Simulation summary

[PBEsol] Ge4As7N (space group R3, no. 146), fixed Si4As7N cell: lowest zone-center optical phonon frequency (negative if imaginary) = 46.60 cm-1